DFT results

Rb₃Dy₂YS₆ (No. 12)
functional: r²SCAN+rVV10 shifted to the HSE06 gap
remark: 4f levels left out
direct optical absorption onset E_onset at 1 μm⁻¹: 3.89 eV
computed onset energy in excess of the band gap E_g: 0.68 eV
direct optical absorption onset E_onset at 10 μm⁻¹: 3.96 eV
absorption coefficient at 589 nm from direct transitions: 0.00 per μm
limiting efficiency of a 0.5-micrometre-thick solar cell based on the direct absorption spectrum: 0.1 %

Cs₂ThW₃O₁₂ (No. 166)
functional: r²SCAN shifted to the HSE06 gap
direct optical absorption onset E_onset at 1 μm⁻¹: 4.04 eV
computed onset energy in excess of the band gap E_g: 0.54 eV
direct optical absorption onset E_onset at 10 μm⁻¹: 4.62 eV
absorption coefficient at 589 nm from direct transitions: 0.00 per μm
limiting efficiency of a 0.5-micrometre-thick solar cell based on the direct absorption spectrum: 0.1 %

C₁₀H₉N₃O₂S (No. 2)
functional: r²SCAN+rVV10 shifted to the HSE06 gap
direct optical absorption onset E_onset at 1 μm⁻¹: 3.98 eV
computed onset energy in excess of the band gap E_g: 0.10 eV
direct optical absorption onset E_onset at 10 μm⁻¹: 4.36 eV
absorption coefficient at 589 nm from direct transitions: 0.00 per μm
limiting efficiency of a 0.5-micrometre-thick solar cell based on the direct absorption spectrum: 0.0 %

K₃Nd₃P₄S₁₆ (No. 15)
functional: r²SCAN+rVV10 shifted to the HSE06 gap
remark: 4f levels left out
direct optical absorption onset E_onset at 1 μm⁻¹: 3.54 eV
computed onset energy in excess of the band gap E_g: 0.11 eV
direct optical absorption onset E_onset at 10 μm⁻¹: 4.26 eV
absorption coefficient at 589 nm from direct transitions: 0.00 per μm
limiting efficiency of a 0.5-micrometre-thick solar cell based on the direct absorption spectrum: 1.1 %

MgZnO₂ (No. 122)
functional: r²SCAN shifted to the HSE06 gap
direct optical absorption onset E_onset at 1 μm⁻¹: 3.79 eV
computed onset energy in excess of the band gap E_g: 0.04 eV
direct optical absorption onset E_onset at 10 μm⁻¹: 4.41 eV
absorption coefficient at 589 nm from direct transitions: 0.00 per μm
limiting efficiency of a 0.5-micrometre-thick solar cell based on the direct absorption spectrum: 0.3 %

KNa2Cl3 (P-3m1)
functional: r²SCAN shifted to the HSE06 gap
direct optical absorption onset E_onset at 1 μm⁻¹: 6.46 eV
computed onset energy in excess of the band gap E_g: 0.03 eV
direct optical absorption onset E_onset at 10 μm⁻¹: 7.14 eV
absorption coefficient at 589 nm from direct transitions: 0.00 per μm
limiting efficiency of a 0.5-micrometre-thick solar cell based on the direct absorption spectrum: 0.0 %

TlBiF4 (P21/m)
functional: r²SCAN shifted to the HSE06 gap + spin-orbit coupling
direct optical absorption onset E_onset at 1 μm⁻¹: 4.73 eV
computed onset energy in excess of the band gap E_g: 0.50 eV
direct optical absorption onset E_onset at 10 μm⁻¹: 4.73 eV
absorption coefficient at 589 nm from direct transitions: 0.00 per μm
limiting efficiency of a 0.5-micrometre-thick solar cell based on the direct absorption spectrum: 0.0 %

YAsO3 (R3m)
functional: r²SCAN shifted to the HSE06 gap
direct optical absorption onset E_onset at 1 μm⁻¹: 5.72 eV
computed onset energy in excess of the band gap E_g: 0.17 eV
direct optical absorption onset E_onset at 10 μm⁻¹: 5.77 eV
absorption coefficient at 589 nm from direct transitions: 0.00 per μm
limiting efficiency of a 0.5-micrometre-thick solar cell based on the direct absorption spectrum: 0.0 %